Simulation summary

r2SCAN meta-GGA run on monoclinic CdTa3 (C2/m, No. 12) finished: magnetic moment = 0.00 μB/formula unit
r²SCAN+rVV10 run on cubic CrISe (F-43m, No. 216) finished: magnetic moment = 3.0 μB/formula unit
r2SCAN meta-GGA run on cubic As12Co4Li (Im-3, No. 204) (remark: the magnetic order is undecided) finished: magnetic moment = 0.65 μB/formula unit
r²SCAN+U run on tetragonal InMnO5Y (P4/nmm, No. 129) (remark: the magnetic order is undecided) finished: magnetic moment = 0.00 μB/formula unit
r2SCAN meta-GGA run on Y7Rh2Pd2 (Imm2) finished: magnetic moment = 0.85 μB/formula unit
r2SCAN meta-GGA run on orthorhombic As3Fe2Zr4 (Amm2, No. 38) (remark: another spin order may be lower) finished: magnetic moment = 4.15 μB/formula unit
r2SCAN meta-GGA run on tetragonal FeHfMnRh (P4/nmm, No. 129) (remark: another spin order may be lower) finished: magnetic moment = 4.57 μB/formula unit
r2SCAN meta-GGA run on triclinic Ge3Hf7O20 (P1, No. 1) finished: magnetic moment = 0.00 μB/formula unit
r²SCAN+rVV10 run on hexagonal technetium tribromide (P6_3/mcm, No. 193) finished: magnetic moment = 0.00 μB/formula unit
r2SCAN meta-GGA run on trigonal ClCu2HIrLa4Si3 (P3m1, No. 156) (remark: the magnetic order is undecided) finished: magnetic moment = 0.64 μB/formula unit
HSE06 hybrid DFT run on L12 CrPd3 (Pm-3m) (remark: other calculations of this phase find no net moment) finished: magnetic moment = 0.63 μB/formula unit
r²SCAN+rVV10 run on tetragonal AgAlGeO4 (I-4, No. 82) finished: magnetic moment = 0.00 μB/formula unit